Ag$_{2}$PbIrBr$_{8}$ (P2/m) by HSE06 hybrid DFT -> maximum absolute local magnetic moment on Ir (atomic-sphere integration) 0.17 μ_B, maximum absolute local magnetic moment on Br (atomic-sphere integration) 0.12 μ_B, maximum absolute local magnetic moment on Ag (atomic-sphere integration) 0.10 μ_B
Lu2ScAlO6 (C2/m), -3% uniaxial strain along [010] by r2SCAN meta-GGA -> electron effective mass m* 0.66 m_0